At the AM05 level, NbCrN₂ in Fd3̄m, #227 (remark: another spin order may be lower) shows a magnetic moment of 2.13 μB/formula unit.
According to DFT-HSE06, Au₃Cr in Pm3̄m, #221 has a magnetic moment of 4.73 μB/formula unit.
At the PBEsol+SOC level, MnLi₄Te₄ in I4̄2m, #121 (remark: another spin order may be lower) shows a magnetic moment of 3.05 μB/formula unit.
According to DFT-r2SCAN, Y₃Si₂ in P4/mbm, #127 (remark: the magnetic order is undecided) has a magnetic moment of 0.69 μB/formula unit.
At the DFT-PBEsol level, RhAgK₂F₆ in Cc, #9 shows a magnetic moment of 0.00 μB/formula unit.
At the DFT-r2SCAN level, InSiS3 in R-3 shows a magnetic moment of 0.00 μB/formula unit.
At the DFT-r2SCAN level, Gd₃SbO₇ in Cmcm, #63 (remark: the magnetic order is undecided) shows a magnetic moment of 0.00 μB/formula unit.
According to DFT-PBEsol, RhNa₂ in Fm3̄m, #225 (remark: another spin order may be lower) has a magnetic moment of 0.74 μB/formula unit.
According to PBEsol+SOC, Fe₂SrBaO₆ in Fm3̄m, #225 (remark: another spin order may be lower) has a magnetic moment of 6.92 μB/formula unit.
At the DFT-HSE06 level, PtCoRh₆ in Cmmm, #65 (remark: another spin order may be lower) shows a magnetic moment of 4.82 μB/formula unit.
According to DFT-r2SCAN, Ba₃Rb₂O₃F₂ in I4/mmm, #139 has a magnetic moment of 0.00 μB/formula unit.
At the DFT-r2SCAN level, Pt₂MnTa in P4/mmm, #123 shows a magnetic moment of 1.99 μB/formula unit.
According to DFT-HSE06, AgCuCo₆ in Pmm2, #25 (remark: doubtful: the cell isn't fully relaxed; another spin order may be lower) has a magnetic moment of 12.19 μB/formula unit.
At the DFT-r2SCAN level, PtPdNi₄ in P4/mmm, #123 shows a magnetic moment of 4.03 μB/formula unit.
According to DFT-r2SCAN, NbTa₃C in C2/m, #12 has a magnetic moment of 0.00 μB/formula unit.
According to DFT-r2SCAN, Zn₆Mg₇ in P6/mmm, #191 has a magnetic moment of 0.00 μB/formula unit.